First-principles data

CuBr (cuprous bromide) (Pa-3, No. 205) by r2SCAN+D4 -> mass per unit volume 5.98 g cm⁻³, decomposition energy ΔEd (compound minus competing phases) 84 meV/atom; vs observed: CuBr (sphalerite, F-43m): density 5.06 g/cm³
Sillén-type BiBaO2Br (Cmcm, No. 63) by r2SCAN+rVV10 -> mass per unit volume 6.71 g cm⁻³, atomisation energy per atom 4.58 eV atom⁻¹
ZnCo6 (R-3, No. 148) by DFT (r2SCAN) -> mass per unit volume 8.93 g cm⁻³, atomisation energy per atom 4.23 eV atom⁻¹, Fermi-level density of states 0.79 per eV per atom
Cr(OH)S (I41md) by DFT-PBE -> mass per unit volume 3.37 g cm⁻³, decomposition energy ΔEd (compound minus competing phases) 65 meV/atom, atomisation energy per atom 4.19 eV atom⁻¹
LuGd3S6 (Pmma, No. 51) by r2SCAN+rVV10 -> mass per unit volume 6.16 g cm⁻³, decomposition energy ΔEd (compound minus competing phases) 22 meV/atom, atomisation energy per atom 5.95 eV atom⁻¹
wurtz-stannite CdLi2GeS4 by r2SCAN+rVV10 -> mass per unit volume 3.24 g cm⁻³, atomisation energy per atom 3.61 eV atom⁻¹
Na4GeO4 (sodium orthogermanate) (P-43m, No. 215) by DFT-PBEsol -> mass per unit volume 3.20 g cm⁻³
K2MnSe4 (I-42d) by DFT (r2SCAN) -> mass per unit volume 3.33 g cm⁻³, decomposition energy ΔEd (compound minus competing phases) 54 meV/atom, atomisation energy per atom 3.06 eV atom⁻¹
Pd2AgBr5 (Fdd2, No. 43), no spin by r2SCAN+rVV10 -> mass per unit volume 5.59 g cm⁻³, atomisation energy per atom 2.76 eV atom⁻¹
normal spinel magnesium orthotitanate (Fd-3m, No. 227) by DFT (r2SCAN) -> mass per unit volume 3.62 g cm⁻³, decomposition energy ΔEd (compound minus competing phases) 0 meV/atom, atomisation energy per atom 5.95 eV atom⁻¹; vs observed: density 3.53 g/cm³ (spinel, X-ray density)
defect chalcopyrite cadmium indium telluride (I-4, No. 82) by DFT (r2SCAN) -> mass per unit volume 5.56 g cm⁻³, decomposition energy ΔEd (compound minus competing phases) -19 meV/atom, atomisation energy per atom 2.65 eV atom⁻¹; vs observed: density 5.88 g/cm³ (tetragonal)
Re2Rh2Ir (Cmcm) by DFT (r2SCAN) -> mass per unit volume 18.19 g cm⁻³, atomisation energy per atom 6.84 eV atom⁻¹, Fermi-level density of states 0.68 per eV per atom
MgRuRhSb (P4/nmm) by DFT (r2SCAN) -> mass per unit volume 9.44 g cm⁻³, atomisation energy per atom 4.43 eV atom⁻¹, Fermi-level density of states 0.29 per eV per atom
In2BP3 (I-4m2) by DFT-PBEsol -> mass per unit volume 4.600 g cm⁻³, average nearest-neighbor distance 2.302 Å, lattice parameter along the a axis 3.747 Å, unit-cell parameter c 17.14 Å, average of the 4 shortest interatomic distances from the B site 2.131 Å
RbSrCO3F (P-6m2, No. 187) by DFT (r2SCAN) -> mass per unit volume 3.60 g cm⁻³, decomposition energy ΔEd (compound minus competing phases) -9 meV/atom, atomisation energy per atom 5.40 eV atom⁻¹
In2TeSe2 (Cc) by DFT-PBEsol -> mass per unit volume 5.51 g cm⁻³